First-principles data

r²SCAN run on Th2Au in I4/mcm finished: N(EF) with SOC = 1.15 per eV per atom
r²SCAN+rVV10 run on silver bismuth telluride (Ag3BiTe4) in #31 finished: N(EF) with SOC = 0.56 per eV per atom
r²SCAN+rVV10 run on Sb3Sn4Te in #65 finished: N(EF) with SOC = 0.41 per eV per atom
r²SCAN run on strontium platinum indium oxide (Sr2PtInO6) in #14 finished: N(EF) with SOC = 0.55 per eV per atom
r²SCAN+rVV10 run on yttrium tin iodide (Y2SnI2) in #164 finished: N(EF) with SOC = 0.04 per eV per atom
r²SCAN run on intermetallic Nb2Au in #69 finished: N(EF) with SOC = 0.64 per eV per atom
r²SCAN run on intermetallic Mg3Ta2Al18 in #227 finished: N(EF) with SOC = 0.33 per eV per atom, SOC-corrected cohesive energy = 3.82 eV/atom
r²SCAN run on La2Rh3AgSn4 in P-4m2 finished: N(EF) with SOC = 0.68 per eV per atom